DFT results

crystal, space group, method, electron effective mass m* [m_e]
Br1 Ca2 H2 I1 O2, Cm, DFT (r2SCAN), 0.37